First-principles data

compound & symmetry & theory & remark & result \\
\hline
tetragonal GdNi₄P₂ & P4₂/mnm, No. 136 & PBE+U & - & volume of the conventional unit cell (14 atoms) 183.5 Å³; volume per atom 13.11 Å³ \\
monoclinic NaSc₇Ta₄WC₉F₆ & Cm, No. 8 & DFT-r2SCAN & - & volume of the conventional unit cell 708.4 Å³; number of formula units Z 2; volume per atom 12.65 Å³ \\
hexagonal Y₃IrPdAgIn₃ & P6̄, No. 174 & DFT-r2SCAN & - & volume of the conventional unit cell (Z = 1) 198.5 Å³ \\
hexagonal TiO₂ & P6₂22, No. 180 & r2SCAN+D3(BJ) & - & volume of the conventional unit cell (9 atoms) 176.0 Å³; volume per atom 19.55 Å³ \\
hexagonal Ti₃Co₃Ge₂Si & P6̄, No. 174 & SevenNet-l3i5 (machine-learned potential) & - & volume of the conventional unit cell (9 atoms) 121.4 Å³ \\
trigonal AlAsGeSe & P3m1, No. 156 & HSE06+D3 & - & volume of the conventional unit cell (Z = 1) 99.90 Å³ \\
monoclinic Eu₃Lu₄O₉ & C2/m, No. 12 & DFT-r2SCAN & - & volume of the conventional unit cell 456.6 Å³; number of atoms in the cell 32 \\
tetragonal KSr₂TaO₅ & I4/mcm, No. 140 & DFT-r2SCAN & - & volume of the conventional unit cell (Z = 4) 596.5 Å³ \\
hexagonal Ti₄Al₃ & P6/mmm, No. 191 & SevenNet-0 (machine-learned potential) & - & volume of the conventional unit cell (7 atoms) 116.6 Å³ \\
cubic CsPbCu₄Br₇ & F4̄3m, No. 216 & r2SCAN+rVV10 & - & volume of the conventional unit cell 1502 Å³; number of atoms in the cell 52 \\
orthorhombic LiMnAlO₄ & Imma, No. 74 & r2SCAN+U & - & volume of the conventional unit cell (28 atoms) 259.8 Å³ \\
tetragonal FeSe & P4/nmm, No. 129 & r2SCAN+rVV10 & doubtful & volume of the conventional unit cell 72.48 Å³; number of atoms in the cell 4; volume per atom 18.12 Å³ \\
rhombohedral Bi & R3̄m, No. 166 & DFT-r2SCAN & - & volume of the conventional unit cell (hexagonal axes, 6 atoms) 220.1 Å³ \\
monoclinic Cu₃GeTa₂NbO₁₁ & C2/c, No. 15 & r2SCAN+U & - & volume of the conventional unit cell 814.3 Å³; number of formula units Z 4; volume per atom 11.31 Å³ \\
tetragonal Na₄Au₂O & P4/nmm, No. 129 & DFT-r2SCAN & - & volume of the conventional unit cell 239.7 Å³; number of atoms in the cell 14 \\
SnGeO3 & Cmcm & DFT-r2SCAN & - & volume of the conventional unit cell (20 atoms) 259.0 Å³ \\
orthorhombic HfSnS₄ & Cmmm, No. 65 & MACE-MPA-0 (machine-learned potential) & - & volume of the conventional unit cell 275.8 Å³; number of formula units Z 2 \\
wolframite-type ScNbO₄ & P2/c, No. 13 & SevenNet-l3i5 (machine-learned potential) & - & volume of the conventional unit cell (12 atoms) 145.1 Å³ \\
orthorhombic BN & Fmm2, No. 42 & DFT (LDA) & - & volume of the conventional unit cell (8 atoms) 68.67 Å³; volume per atom 8.584 Å³ \\
L12 PtAu₃ & - & DFT-r2SCAN & - & volume of the conventional unit cell (Z = 1) 67.64 Å³ \\
rhombohedral In₄AlN₂Sb₃ & R3m, No. 160 & DFT-r2SCAN & - & volume of the conventional unit cell (hexagonal axes, 30 atoms) 757.1 Å³ \\
orthorhombic LaAsO₃ & Pnma, No. 62 & r2SCAN+rVV10 & - & volume of the conventional unit cell (20 atoms) 280.0 Å³; volume per atom 14.00 Å³ \\
B2 SbIn & - & revPBE & - & volume of the conventional unit cell 55.76 Å³; number of atoms in the cell 2 \\
Ca2Mg3Au2In & Cm & DFT-r2SCAN & - & volume of the conventional unit cell 379.2 Å³; number of formula units Z 2 \\